Computed values

at 1064 nm, r2SCAN carried to HSE06's gap by Miller's rule gives AgKNaPS4 (I-4) (wavelength: 1064) an effective nonlinear optical coefficient at 1064 nm maximized over phase-matching directions of 0.00 pm/V, a squared phase-matched non-linear coefficient over refractive index cubed at 1064 nm of 0.00 pm²/V², an orientationally averaged second-order non-linear coefficient d for a 1064 nm pump of 8.13 pm/V and a d_max at 1064 nm for E(2ω) ∥ E(ω) of 11.11 pm/V.